First-principles data

Within LAK, In2AlP2As (P3m1) (+1.6% biaxial strain in the (0001) plane) is found to have a mean electron effective mass of 0.13 electron masses. hexagonal zinc indium sulfide (P63mc) was studied in r²SCAN+rVV10, where its mean electron effective mass equals 0.18 electron masses. NaLiZnS2 (P3m1) (-0.75% biaxial strain in the (0001) plane) was studied in HSE12, where its mean electron effective mass equals 0.23 electron masses. C4H14Na2O9S4 (Pc) was studied in r²SCAN+rVV10, where its mean electron effective mass equals 21.00 electron masses. BaNdReN4 (P21/m) was studied in DFT-r2SCAN, where its mean electron effective mass equals 1.20 electron masses. Rb3La2ErSe6 (C2/m) was studied in r²SCAN+rVV10, where its mean electron effective mass equals 0.62 electron masses. CsZnTlH4 (I4mm) was studied in WC, where its mean electron effective mass equals 0.55 electron masses. Mg2CdZnS4 (P3m1) (+2.4% biaxial strain in the (0001) plane, other dimensions held) was studied in DFT-r2SCAN, where its mean electron effective mass equals 0.24 electron masses. Within MS-PBEl, NaIrSSe (R3m) (remark: doubtful) is found to have a mean electron effective mass of 0.30 electron masses. Within PBEsol+D3(BJ), RbAu3Te2 (P-3m1) (remark: doubtful: it relaxed to a cell whose proportions differ from the given one's by over 8%) is found to have a mean electron effective mass of 0.20 electron masses. Within r²SCAN+rVV10, ZnInGaTe2Se2 (C2) is found to have a mean electron effective mass of 0.22 electron masses. KBC (P63/mmc) was studied in TASK, where its mean electron effective mass equals 0.34 electron masses. Sr2TlTaO6 (Fm-3m) was studied in r²SCAN-L, where its mean electron effective mass equals 0.37 electron masses. Within DFT-r2SCAN, Sr2BiNbO6 (C2/m) is found to have a mean electron effective mass of 0.50 electron masses. zinc-blende gallium nitride (+1.6% uniaxial strain along [110]) was studied in DFT-HSE06, where its mean electron effective mass equals 0.19 electron masses. In the lab, unstrained GaN (zincblende, F-43m) shows an electron mass of 0.15 m_e (band edge). Within DFT-r2SCAN, MgPb3S2Se2 (Pmm2) is found to have a mean electron effective mass of 0.15 electron masses.